Calculated properties

With r²SCAN, we obtain for orthorhombic Hf6MoZn5 (Cmmm) a CIE L* of 78, an a* of 0.00, a CIELAB yellow-blue coordinate b* of 1 and a chroma C* of 1.
Calculations on rhombohedral Ca2SnBr6 (R-3m) with r2SCAN+rVV10 yield a closest Ca–Br contact distance of 2.90 Å and a closest Sn–Br contact distance of 2.99 Å.
With r2SCAN+U, we obtain for tetragonal Mn2MoO6 (P42/mnm) a d ln μ/d ln V of the magnetic moment μ of 0.30 and a modulus of hydrostatic compression of 174 GPa.
With r2SCAN+rVV10, we obtain for the GaP(110) [F-43m]/CrSi2(10-10) [P6222] interface a shortest distance across the interface of 2.24 Å.
With r²SCAN, we obtain for cubic Ta2MnRu (Fm-3m) a Ta 5d orbital occupancy per atom of 3.9, a DOS-weighted average of E − E_F over occupied Ta 5d states of -3.60 eV, a Mn 3d orbital occupancy per atom of 6.0, a DOS-weighted average of E − E_F over occupied Mn 3d states of -2.36 eV, a Ru 4d orbital occupancy per atom of 7.3 and a DOS-weighted average of E − E_F over occupied Ru 4d states of -4.11 eV.
With r²SCAN, we obtain for tetragonal V3Ni4Pt (I4/mmm) a Bader partial charge averaged over V sites of 0.98 e, a Bader partial charge averaged over Ni sites of -0.46 e and a Bader partial charge averaged over Pt sites of -1.09 e.
With r²SCAN, we obtain for cubic Co2PtTe4 (Fd-3m) a formation energy per atom of -0.20 eV atom⁻¹.
With r²SCAN, we obtain for monoclinic Ta2Nb7 (C2/m) a bandgap calculated with spin–orbit coupling (SOC) of 0.00 eV.